Compound	Symmetry	Functional	Result
rhombohedral Nb2BS2	R-3m, no. 166	r2SCAN+rVV10	unit cell volume (hexagonal axes, 15 atoms) 245.4 Å³
rock-salt YP	Fm-3m, no. 225	LDA	cell volume V 172.2 Å³; number of atoms in the cell 8; volume per atom 21.52 Å³
Ta4CuAgAl6	C2/m	r2SCAN	conventional cell volume (Z = 2) 380.5 Å³
trigonal Ga3P2As	P3m1, no. 156	PET-OMat-S (machine-learned potential)	conventional cell volume 130.8 Å³; number of atoms in the cell 6
orthorhombic PtHfSi2	Pmn2_1, no. 31	PBE	unit cell volume (Z = 2) 125.4 Å³; volume per atom 15.67 Å³
rhombohedral InBP2	R3m, no. 160	PBE	unit cell volume (hexagonal axes) 222.3 Å³; number of formula units Z 3; volume per atom 18.52 Å³
Ag31Pb2Cu16O4(PO4)15	P1	r2SCAN	cell volume (128 atoms) 1659 Å³
tetragonal VSnCa2O6	P4/mmm, no. 123	PBEsol	unit cell volume 118.8 Å³; number of atoms in the cell 10
monoclinic HfMg2O4	C2/m, no. 12	PBEsol	cell volume V (14 atoms) 177.2 Å³
tetragonal Ni5Fe4	I4/mmm, no. 139	r2SCAN	unit cell volume (18 atoms) 200.9 Å³
orthorhombic RhZr	Cmcm, no. 63	r2SCAN	unit cell volume (16 atoms) 289.1 Å³; volume per atom 18.07 Å³
AgZn2BO4	I-4	r2SCAN	unit cell volume (16 atoms) 169.0 Å³; volume per atom 10.56 Å³
orthorhombic Ta2In2O5	Amm2, no. 38	r2SCAN	cell volume V (Z = 16) 2405 Å³
monoclinic AuCuRb2I6	C2/m, no. 12	r2SCAN+rVV10	conventional cell volume 765.4 Å³; number of atoms in the cell 20
RePt2	Immm	r2SCAN	unit-cell volume 89.10 Å³; number of atoms in the cell 6
monoclinic VSn7O16	C2, no. 5	r2SCANh	cell volume V (48 atoms) 551.0 Å³